{"formula": "amorphous Al67B33 oxide", "xc": "r2SCAN with HSE06's shift", "remark": "a learned potential made the glass", "calculated Tauc gap [eV]": 6.300, "RI at 633 nm": 1.622}
{"formula": "GeC", "sg": "P2/m", "case": "sheet, 2 layers", "xc": "PET-OMat-S+D3(BJ) (machine-learned potential)", "cleavage energy [J/m^2]": 0.40}
{"formula": "Sm2Tc2O7", "sg": "Fd-3m", "xc": "r2SCAN shifted to the HSE06 gap", "direct-transition absorption onset at α = 10 × 10⁴ cm⁻¹ [eV]": 3.29, "direct optical absorption coefficient α at λ = 589 nm [per μm]": 0.00, "ideal solar cell efficiency η (thickness L = 0.5 μm, direct absorption) [%]": 3.8}
{"formula": "RaCuP2O7", "sg": "P-1, no. 2", "xc": "r2SCAN shifted to the HSE06 gap", "direct-transition absorption onset at α = 1 × 10⁴ cm⁻¹ [eV]": 4.37, "calculated energy difference ΔE (absorption onset minus band gap) [eV]": 0.04, "direct-transition absorption onset at α = 10 × 10⁴ cm⁻¹ [eV]": 4.58, "direct optical absorption coefficient α at λ = 589 nm [per μm]": 0.00, "ideal solar cell efficiency η (thickness L = 0.5 μm, direct absorption) [%]": 0.0}
{"formula": "VFe2B4", "sg": "Immm, no. 71", "xc": "r2SCAN", "B0 [GPa]": 243}
{"formula": "Sr2GaNbO6", "sg": "I4/m, no. 87", "case": "vacant Sr site", "xc": "r2SCAN with HSE06 band edges", "remark": "further charges may be stable", "zero-phonon energy for electron capture at a centre of charge -1 [eV]": 4.14, "reorganisation energy λ for electron capture by a centre of charge -1 [eV]": 1.18, "average vibrational quantum for electron capture by a centre of charge -1 [meV]": 53, "HR factor S, lower limit (e⁻ capture, charge state -1)": 22.0, "classical CC-diagram barrier to nonradiative electron trapping by a defect of charge -1 [eV]": 1.86, "peak photon energy emitted if electron capture by the -1 charge state is radiative [eV]": 2.96}
{"formula": "Hf3Te", "sg": "I-4, no. 82", "xc": "r2SCAN", "closest Hf–Te contact distance [Å]": 2.87}
{"formula": "LiTi2(PO4)3", "sg": "R-3c, no. 167", "xc": "r2SCAN", "distance to the convex hull [meV atom⁻¹]": 0.0, "cohesive energy per atom [eV per atom]": 5.84, "calculated density [g/cm³]": 2.94}
{"formula": "C10H10Cl4N2Pt", "sg": "C2/m, no. 12", "xc": "PET-MAD-S 1.6+D3(BJ) (machine-learned potential)", "E_form [eV per atom]": -0.24}
{"formula": "C18H16FNO2S2", "sg": "P-1, no. 2", "xc": "r2SCAN+rVV10", "electron effective mass m* [m_0]": 26.00}
{"formula": "RbCuScSe3", "sg": "P21/m, no. 11", "xc": "r2SCAN+rVV10", "ωp [eV]": 1.91, "rms Fermi velocity ⟨v_F²⟩^(1/2) [×10⁵ m/s]": 2.82, "ρλ [×10⁻¹⁶ Ω m²]": 42.8, "smallest intraband plasma frequency [eV]": 0.23, "largest principal plasma frequency [eV]": 2.71, "electrical resistivity times electron mean free path (ρ·λ) for transport along the best axis [×10⁻¹⁶ Ω m²]": 22.0}
{"formula": "Sc3GaAlSb5", "sg": "Imm2", "xc": "r2SCAN", "hole effective mass (harmonic mean over directions) [m_0]": 0.746}